- tetragonal Co3Fe2Mn (P4/mmm, No. 123): r2SCAN Mn 3d PDOS at E_F (states/eV/Mn atom) 0.17, Fe 3d PDOS at E_F (states/eV/Fe atom) 0.050, Co 3d PDOS at E_F (states/eV/Co atom) 0.088
- CaYAgZn (P4mm): r2SCAN Ca 3d PDOS at E_F (states/eV/Ca atom) 0.56, Y 4d PDOS at E_F (states/eV/Y atom) 0.94, Ag 4d PDOS at E_F (states/eV/Ag atom) 0.038, Zn 3d PDOS at E_F (states/eV/Zn atom) 0.010
- tetragonal CaCuRhSi2 (I-4m2, No. 119): r2SCAN Ca 3d PDOS at E_F (states/eV/Ca atom) 0.37, Rh 4d PDOS at E_F (states/eV/Rh atom) 0.73, Cu 3d PDOS at E_F (states/eV/Cu atom) 0.17, Si 3p PDOS at E_F (states/eV/Si atom) 0.43
- tetragonal Co3MgTi2 (P4/mmm, No. 123): r2SCAN Ti 3d PDOS at E_F (states/eV/Ti atom) 0.42, Co 3d PDOS at E_F (states/eV/Co atom) 0.30
- orthorhombic Co6MoTi (Pmm2, No. 25): r2SCAN Ti 3d PDOS at E_F (states/eV/Ti atom) 0.63, Mo 4d PDOS at E_F (states/eV/Mo atom) 0.70, Co 3d PDOS at E_F (states/eV/Co atom) 0.68
- Cr12P7 (P-6): r2SCAN Cr 3d PDOS at E_F (states/eV/Cr atom) 0.60, P 3p PDOS at E_F (states/eV/P atom) 0.11
- TbAl (Pbcm): r2SCAN Tb 5d PDOS at E_F (states/eV/Tb atom) 0.73, Al 3p PDOS at E_F (states/eV/Al atom) 0.20
- Zr2TaRu5Si2 (P4/mbm): r2SCAN Zr 4d PDOS at E_F (states/eV/Zr atom) 0.49, Ta 5d PDOS at E_F (states/eV/Ta atom) 0.16, Ru 4d PDOS at E_F (states/eV/Ru atom) 0.52, Si 3p PDOS at E_F (states/eV/Si atom) 0.084
- orthorhombic Al3Fe3Mn2 (Immm, No. 71): r2SCAN Mn 3d PDOS at E_F (states/eV/Mn atom) 0.55, Fe 3d PDOS at E_F (states/eV/Fe atom) 0.57, Al 3p PDOS at E_F (states/eV/Al atom) 0.19
- tetragonal AgPt3Si4Sr2 (P-4m2, No. 115): r2SCAN Sr 4d PDOS at E_F (states/eV/Sr atom) 0.42, Pt 5d PDOS at E_F (states/eV/Pt atom) 0.27, Ag 4d PDOS at E_F (states/eV/Ag atom) 0.10, Si 3p PDOS at E_F (states/eV/Si atom) 0.46
- tetragonal AuIr3La2Sn4 (P-4m2, No. 115): r2SCAN La 5d PDOS at E_F (states/eV/La atom) 0.67, La 4f PDOS at E_F (states/eV/La atom) 0.077, Ir 5d PDOS at E_F (states/eV/Ir atom) 0.62, Au 5d PDOS at E_F (states/eV/Au atom) 0.13, Sn 5s PDOS at E_F (states/eV/Sn atom) 0.029, Sn 5p PDOS at E_F (states/eV/Sn atom) 0.37
- monoclinic La7Sn3 (C2/m, No. 12): r2SCAN La 5d PDOS at E_F (states/eV/La atom) 1.15, La 4f PDOS at E_F (states/eV/La atom) 0.13, Sn 5s PDOS at E_F (states/eV/Sn atom) 0.016, Sn 5p PDOS at E_F (states/eV/Sn atom) 0.25